Crystal, Space group, Theory, Remark, Result
PdCu4Cd4In intermetallic, "R3m, no. 160", DFT-r2SCAN, -, net moment per formula unit 0.00 μB
BeZnGe2Sb4, "I-42m, no. 121", DFT-HSE06, -, total magnetic moment 0.00 μB per formula unit
Pt3Cu2Zn intermetallic, "P-3m1, no. 164", DFT-r2SCAN, -, magnetic moment per formula unit 0.00 μB
stannite Cu2MnSnS4, I-42m, r²SCAN+rVV10, -, total spin moment 0.00 μB/formula unit
BaLa4Cu4FeO13, P4/m, r²SCAN+rVV10, -, net moment 0.00 μB per formula unit
NiAs-type magnesium telluride, -, DFT-PBE, -, magnetic moment 0.00 μB/formula unit
AgCu3TiS4 (silver copper titanium sulfide), "P-43m, no. 215", DFT-PBE, -, total magnetic moment 0.00 μB per formula unit
Na2InRhCl6 (sodium indium rhodium chloride), "R3, no. 146", optB88-vdW, another spin order may be lower, magnetic moment 2.0 μB per formula unit